[DFT-r2SCAN] tetragonal Heusler SnFeRh2: cell volume (8 atoms) = 119.4 Å³
[DFT-r2SCAN] AuPdSc2 (Fm-3m): cell volume = 298.1 Å³, number of formula units Z = 4, volume per atom = 18.63 Å³
[PBE+D3] AlGaIn2O6 (P-6m2): cell volume = 115.9 Å³, number of formula units Z = 1, volume per atom = 11.59 Å³
[PET-OMat-S (machine-learned potential)] Hg2ZnS3 (Cc): cell volume (24 atoms) = 586.9 Å³